DFT results

With GGA-PBEsol, we obtain for hexagonal ZnCdMgTe₃ in P6₃mc, No. 186 a calculated lowest direct bandgap of 0.972 eV. Calculations on triclinic Ti₂CaO₅ in P1̄, No. 2 with r2SCAN0 yield a calculated lowest direct bandgap of 5.640 eV and a median optical transition energy of 9.600 eV. Calculations on orthorhombic TaNa₃S₂Se₂ in Fmm2, No. 42 with DFT-LDA yield a calculated lowest direct bandgap of 1.701 eV. Calculations on cubic IrCo₃Ti₄P₄ in P4̄3m, No. 215 (on the lattice of Ti4Co3IrAs4) with GGA-PBEsol yield a calculated lowest direct bandgap of 1.042 eV.